Task: estimate the r2SCAN+rVV10 result for glassy C₆₉Si₃₁ (2.896 g/cc) (remark: a learned potential made the glass).
Answer: minimum thermal conductivity κ_min at 300 K from the Cahill model 1.7 W/m·K, Cahill-Pohl minimum thermal conductivity at high temperature 3.0 W/m·K, longitudinal sound velocity 11.2 km/s and transverse acoustic velocity 6.63 km/s

Task: estimate the DFT-r2SCAN result for tetragonal MgO₆PtTa (P4₂nm).
Answer: principal EFG component V_zz at the Mg site 0.64 ×10²¹ V/m², η_Q(Mg) 0.58, magnitude of C_Q(Mg) 3.07 MHz, highest Mg NQR frequency 0.871 MHz, principal EFG component V_zz at the Ta site 11.2 ×10²¹ V/m² and η_Q(Ta) 0.57

Q: What does DFT-r2SCAN give for tetragonal Pt₂RuTa (I4/mmm)?
A: The unscreened intraband plasma energy is 3.72 eV, the minimum unscreened plasma energy over polarizations is 3.28 eV, the lowest-energy plasmon is 14.13 eV, the absorptance averaged over the solar spectrum in the opaque limit is 41 %, the visible light transmittance of a 10 nm film is 13 % and the spectral extent of optical hyperbolicity is 0.00 eV.

Q: What does mTASK give for scheelite SrWO4 (I41/a) (on the r2SCAN structure)?
A: The calculated direct band gap is 5.78 eV.